crystal & method & Fröhlich αe & Eb of the large electron polaron [meV] & hole Fröhlich coupling constant α & binding energy of the large hole polaron [meV] & mean longitudinal optical phonon energy ħω_LO [meV] \\
\hline
alpha-Zn3V2O8 & DFT-r2SCAN & 4.49 & 298.3 & 2.89 & 187.0 & 62 \\